Computed values

ordered GaSb$_{0.25}$As$_{0.75}$ [P-43m], vanadium-for-gallium substitution, under the most favorable growth conditions for the defect; r2SCAN+rVV10 with HSE06 band edges; formation energy with Fermi level in mid gap 1.38 eV
CaNi2Si [Pmmn]; r²SCAN (remark: metallic, and in good metals electrons carry most of the heat); bulk over shear modulus 2.30; longitudinal sound speed 5.30 km/s; transverse sound speed 2.78 km/s; mean sound speed 3.11 km/s; Debye temperature 362 K; minimum lattice thermal conductivity 0.92 W/(m K)
Fr$_2$KDyCl$_6$ [Fm-3m]; r2SCAN+rVV10 shifted to the HSE06 gap; onset of direct absorption at 10 per μm 6.80 eV; direct absorption at 589 nm 0.00 per μm; efficiency of an ideal solar cell 0.5 μm thick by direct absorption 0.0 %
Gd2TeO6 [P212121]; r²SCAN; mean Bader basin volume (Gd) 14.7 Å³; mean Bader basin volume (Te) 8.5 Å³; mean Bader basin volume (O) 14.2 Å³